DFT results

We ran r²SCAN+rVV10 on amorphous hafnium aluminum silicon lanthanum oxynitride (Al/(Hf+Al+Si+La) = 0.31, Si/(Hf+Al+Si+La) = 0.29, La/(Hf+Al+Si+La) = 0.06, N/(N+O) = 0.13) (remark: a learned potential made the glass; this method failed its lab check; its conductivities tend to be low) and found that its Allen-Feldman thermal conductivity at 300 K is 0.750 W/(m K) and its thermal diffusivity at 300 K is 0.335 mm²/s. When amorphous Ge38In10Se52 is calculated with r²SCAN+rVV10 (remark: a learned potential made the glass; this method failed its lab check; its conductivities tend to be low), the Allen-Feldman thermal conductivity at 300 K is 0.208 W/(m K) and the thermal diffusivity at 300 K is 0.139 mm²/s. When a-Si₀.₄₆Mg₀.₂₂Al₀.₁₇Zr₀.₁₅O₁.₇ is calculated with r²SCAN+rVV10 (remark: a learned potential made the glass; this method failed its lab check; its conductivities tend to be low), the Allen-Feldman thermal conductivity at 300 K is 0.924 W/(m K) and the thermal diffusivity at 300 K is 0.436 mm²/s. When amorphous Hf57Zr23Ta15Si5 oxide is calculated with r²SCAN+rVV10 (remark: a learned potential made the glass; this method failed its lab check; its conductivities tend to be low), the Allen-Feldman thermal conductivity at 300 K is 0.849 W/(m K) and the thermal diffusivity at 300 K is 0.339 mm²/s. When amorphous Sb33Ge31Te36 is calculated with r²SCAN+rVV10 (remark: a learned potential made the glass; this method failed its lab check; its conductivities tend to be low), the Allen-Feldman thermal conductivity at 300 K is 0.163 W/(m K) and the thermal diffusivity at 300 K is 0.127 mm²/s. When a-Zr₀.₇La₀.₁₆Si₀.₁₄O₁.₉₂ is calculated with r²SCAN+rVV10 (remark: a learned potential made the glass; this method failed its lab check; its conductivities tend to be low), the Allen-Feldman thermal conductivity at 300 K is 0.885 W/(m K) and the thermal diffusivity at 300 K is 0.375 mm²/s. When a-Ta₀.₆₈Si₀.₁₃Ti₀.₁₃Ga₀.₀₆O₂.₃₁ is calculated with r²SCAN+rVV10 (remark: a learned potential made the glass; this method failed its lab check; its conductivities tend to be low), the Allen-Feldman thermal conductivity at 300 K is 0.671 W/(m K) and the thermal diffusivity at 300 K is 0.312 mm²/s. When a-Si₀.₂₄C₀.₅₂N₀.₁₄O₀.₁ (2.413 g/cm3) is calculated with r²SCAN+rVV10 (remark: a learned potential made the glass; this method failed its lab check; its conductivities tend to be low), the Allen-Feldman thermal conductivity at 300 K is 1.15 W/(m K) and the thermal diffusivity at 300 K is 0.630 mm²/s.